DFT results

We ran r2SCAN on LuZnAlGe2 (P-3m1) and found that its density is 6.94 g/cm³, its cohesive energy is 3.85 eV/atom and its states at Fermi level is 0.14 per eV per atom.
We ran r²SCAN+U+rVV10 on MnBr2 (P-3m1) and found that its density is 4.42 g/cm³. As measured, it has a density of 4.39 g/cm³ (hexagonal).
We ran r2SCAN on RbCaAlF6 (Imma) and found that its density is 3.29 g/cm³, its energy above competing phases is 17 meV/atom and its cohesive energy is 5.13 eV/atom.
We ran r²SCAN+rVV10 on monoclinic ZnAs2 and found that its density is 5.19 g/cm³, its energy above competing phases is -73 meV/atom and its cohesive energy is 2.80 eV/atom. When it is measured, the density is 5.08 g/cm³.
We ran r²SCAN+rVV10 on K2La3Te4 (P-3m1) and found that its density is 4.58 g/cm³, its cohesive energy is 4.31 eV/atom and its states at Fermi level is 0.517 per eV per atom.
We ran PBE on Zr5Si2O4S4 (I4/mmm) and found that its density is 5.31 g/cm³, its energy above competing phases is 36 meV/atom, its cohesive energy is 6.47 eV/atom and its states at Fermi level is 0.08 per eV per atom.
We ran PBEsol on AlCl3 (R-3c) and found that its density is 2.774 g/cm³, its mean distance to the nearest neighbour is 2.334 Å, its lattice constant a is 5.899 Å, its lattice constant c is 15.89 Å and its mean distance from the Cl site to its 2 nearest neighbours is 2.334 Å. Experiment gives AlCl3 (C2/m) a density of 2.44 g/cm³ (given as relative density).
We ran PBEsol on TaNbCN (P3m1) and found that its density is 11.23 g/cm³, its mean distance to the nearest neighbour is 2.231 Å, its lattice constant a is 2.994 Å, its lattice constant c is 5.709 Å and its mean distance from the Nb site to its 6 nearest neighbours is 2.257 Å.